With r²SCAN+U, we obtain for V(PO4)F in P-1 an avg. Bader vol. (V) of 7.1 Å^3, an avg. Bader vol. (P) of 2.7 Å^3, an avg. Bader vol. (O) of 13.4 Å^3 and an avg. Bader vol. (F) of 13.5 Å^3.